crystal & symmetry & functional & remark & result \\
\hline
Mg4TeSe3 & R3m & r²SCAN+rVV10 & - & conventional cell volume (hexagonal axes) 666.2 Å³; number of atoms in the cell 24 \\
Cu₂MoO₄ & Fddd & r2SCAN & - & cell volume (56 atoms) 821.5 Å³ \\
B11 ZrAg & P4/nmm & EAM (force field) & doubtful: it relaxed to a cell whose proportions differ from the given one's by over 8% & cell volume V (Z = 2) 81.41 Å³ \\
Hf₂ZrSnSe₈ & P3m1 & HSE06+D3(BJ) & - & unit-cell volume 287.6 Å³; number of atoms in the cell 12; volume per atom 23.97 Å³ \\
Sr₂AuSi₃ & Fmmm & r2SCAN & - & unit cell volume 1131 Å³; number of formula units Z 8 \\
TiAu₃In₂ & P4/mmm & PBEsol & - & cell volume (Z = 1) 111.0 Å³ \\
TiNbV₄ & F4̄3m & MACE-MPA-0 (machine-learned potential) & - & cell volume V (24 atoms) 358.8 Å³ \\
LiMoSe₂ & P1̄ & r2SCAN & - & unit cell volume 283.7 Å³; number of formula units Z 4 \\
WS₃ & Pm3̄m & GFN1-xTB (tight binding) & - & conventional cell volume 101.7 Å³; number of atoms in the cell 4 \\
Na₂ScCl₅ & Cmcm & r²SCAN+rVV10 & - & cell volume V 872.0 Å³; number of formula units Z 4; volume per atom 27.25 Å³ \\
Nb & - & OFR2 & - & cell volume V (2 atoms) 35.36 Å³ \\
CuAl₄ & R3̄m & PBE & - & unit cell volume (hexagonal axes, 15 atoms) 230.6 Å³ \\
OsSi & Pm-3m & PET-OMat-S (machine-learned potential) & - & volume of the conventional unit cell 25.93 Å³; number of formula units Z 1; volume per atom 12.96 Å³ \\
Mg3GaN3 & P4/mmm & SevenNet-0 (machine-learned potential) & - & unit cell volume 83.56 Å³; number of formula units Z 1 \\
SnHfO₄ & F4̄3m & PBE & - & cell volume 731.0 Å³; number of atoms in the cell 24 \\
HfTa₂W₄ & P6₃/mmc & r2SCAN & - & conventional cell volume (14 atoms) 250.5 Å³ \\